According to r²SCAN+rVV10 with HSE06 band edges, a film of fcc Al(111) on tetragonal BaCu2O2(100) (remark: this method failed a lab check: a barrier's change between two metals on one substrate) has a Schottky barrier Φn of 1.40 eV and a Schottky barrier Φp of 1.19 eV.
At the r²SCAN+rVV10 with HSE06 band edges level, I4/mmm Y2BiO2(101) on Pnma BaSi2O5(100) (remark: this method failed a lab check: a barrier's change between two metals on one substrate) shows a Schottky barrier Φn of 1.50 eV and a Schottky barrier Φp of 5.18 eV.
According to r²SCAN+rVV10 with HSE06 band edges, a film of tetragonal Zr2Si(101) on α-CdP2(100) (remark: this method failed a lab check: a barrier's change between two metals on one substrate) has a Schottky barrier Φn of 0.86 eV and a Schottky barrier Φp of 1.25 eV.
At the r²SCAN+rVV10 with HSE06 band edges level, Cu(111) on top of HfGeO4(001) shows a Schottky barrier Φn of 1.66 eV.